N-type carriers in cubic K₂SiF₆ in Fm-3m was studied in r2SCAN + SOC, where its Seebeck coefficient S at T = 300 K and doping concentration 1e+18 cm⁻³ equals -420 uV/K, its Seebeck coefficient S at T = 300 K and doping concentration 1e+19 cm⁻³ equals -228 uV/K and its Seebeck coefficient S at T = 300 K and doping concentration 1e+20 cm⁻³ equals -76 uV/K.
N-type carriers in Ta₃InO₉ in P2₁/m was studied in r2SCAN + SOC, where its Seebeck coefficient S at T = 300 K and doping concentration 1e+18 cm⁻³ equals -506 uV/K, its Seebeck coefficient S at T = 300 K and doping concentration 1e+19 cm⁻³ equals -310 uV/K, its Seebeck coefficient S at T = 300 K and doping concentration 1e+20 cm⁻³ equals -136 uV/K and its Seebeck coefficient S at T = 300 K and doping concentration 1e+21 cm⁻³ equals -52 uV/K.
Within r2SCAN + SOC, n-type carriers in Al₈ZrC₇ in R-3m (remark: The undoped crystal's own electrons and holes change the coefficient by 10 μV/K or more up to 10²⁰ per cm³ at 300 K, up to 10²⁰ at 600 K and up to 10²⁰ at 900 K, and the second set's often at heavier doping and lower temperature too. Those values hang on the overlap, and on giving electrons and holes the same relaxation time. r2SCAN can close a real gap. HSE06 gives these bands a gap of 0.30 eV) is found to have a Seebeck coefficient S at T = 300 K and doping concentration 1e+18 cm⁻³ of -72 uV/K, a Seebeck coefficient S at T = 300 K and doping concentration 1e+19 cm⁻³ of -74 uV/K, a Seebeck coefficient S at T = 300 K and doping concentration 1e+20 cm⁻³ of -86 uV/K and a Seebeck coefficient S at T = 300 K and doping concentration 1e+21 cm⁻³ of -21 uV/K.
N-type carriers in Al₂Sr₃Si₂ in Immm was studied in r2SCAN + SOC (remark: The undoped crystal's own electrons and holes change the coefficient by 10 μV/K or more up to 10²¹ per cm³ at 300 K, up to 10²¹ at 600 K and up to 10²¹ at 900 K, and the second set's often at heavier doping and lower temperature too. Those values hang on the overlap, and on giving electrons and holes the same relaxation time. r2SCAN can close a real gap. HSE06 gives these bands no gap), where its Seebeck coefficient S at T = 300 K and doping concentration 1e+18 cm⁻³ equals -2 uV/K, its Seebeck coefficient S at T = 300 K and doping concentration 1e+19 cm⁻³ equals -2 uV/K, its Seebeck coefficient S at T = 300 K and doping concentration 1e+20 cm⁻³ equals -2 uV/K and its Seebeck coefficient S at T = 300 K and doping concentration 1e+21 cm⁻³ equals -1 uV/K.